{"formula": "Sr₂BeSi₂O₇", "sg": "P4̄2₁m, tetragonal", "xc": "r2SCAN, quasi-harmonic to first order, at constant pressure, with the electrons' part, if any", "heat capacity at constant pressure at 300 K by r2SCAN [J/(mol K)]": 203}
{"formula": "LiCaYF₆", "sg": "P3, trigonal", "xc": "r2SCAN, quasi-harmonic to first order, at constant pressure, with the electrons' part, if any", "heat capacity at constant pressure at 300 K by r2SCAN [J/(mol K)]": 204.3}
{"formula": "LiSn₃", "sg": "F4̄3m, cubic", "xc": "r2SCAN, quasi-harmonic to first order, at constant pressure, with the electrons' part, if any", "heat capacity at constant pressure at 300 K by r2SCAN [J/(mol K)]": 96.4}
{"formula": "KCaBi", "sg": "P4/nmm, tetragonal", "xc": "r2SCAN+rVV10, quasi-harmonic to first order, at constant pressure, with the electrons' part, if any", "heat capacity at constant pressure at 300 K by r2SCAN [J/(mol K)]": 75.0}
{"formula": "CoNiBeSi", "sg": "F-43m", "xc": "r2SCAN, quasi-harmonic to first order, at constant pressure, with the electrons' part, if any", "heat capacity at constant pressure at 300 K by r2SCAN [J/(mol K)]": 84.8}
{"formula": "SrVO₂(PO₄)", "sg": "P2₁/c, monoclinic", "xc": "r2SCAN, quasi-harmonic to first order, at constant pressure, with the electrons' part, if any", "heat capacity at constant pressure at 300 K by r2SCAN [J/(mol K)]": 154.8}
{"formula": "Na2Sr2PbO5", "sg": "P-1", "xc": "r2SCAN, quasi-harmonic to first order, at constant pressure, with the electrons' part, if any", "heat capacity at constant pressure at 300 K by r2SCAN [J/(mol K)]": 222}
{"formula": "Zr₅Ge₃B", "sg": "P6₃/mcm, hexagonal", "xc": "r2SCAN, quasi-harmonic to first order, at constant pressure, with the electrons' part, if any", "heat capacity at constant pressure at 300 K by r2SCAN [J/(mol K)]": 209.7}
{"formula": "BaBiO₂I", "sg": "Cmcm, orthorhombic", "xc": "r2SCAN, quasi-harmonic to first order, at constant pressure", "heat capacity at constant pressure at 300 K by r2SCAN [J/(mol K)]": 114.0}
{"formula": "Na₂₄BeTe₇F₁₂", "sg": "P3m1, trigonal", "xc": "r2SCAN, quasi-harmonic to first order, at constant pressure, with the electrons' part, if any", "heat capacity at constant pressure at 300 K by r2SCAN [J/(mol K)]": 1056}
{"formula": "wurtzite boron phosphide (BP)", "xc": "r2SCAN, quasi-harmonic to first order, at constant pressure", "heat capacity at constant pressure at 300 K by r2SCAN [J/(mol K)]": 29.4, "experiment": "BP (F-43m): heat capacity = 29.6 J/(mol K) (300 K)"}
{"formula": "ErGa₂", "sg": "P6/mmm, hexagonal", "xc": "r2SCAN, quasi-harmonic to first order, at constant pressure, with the electrons' part, if any", "heat capacity at constant pressure at 300 K by r2SCAN [J/(mol K)]": 73.5}